crystal, space group, theory, total magnetic moment per formula unit [μB]
Ca2InN, Cmcm, PBE, 0.00